Calculated properties

Q: What does PBEsol with the coupling to phonons give for Ba3Au (Immm)?
A: The linear specific heat coefficient is 11.39 mJ/(mol K²).

Q: What does PBEsol with the coupling to phonons give for tetragonal LiMgRh8Y2 (P-4m2)?
A: The linear specific heat coefficient is 50.93 mJ/(mol K²).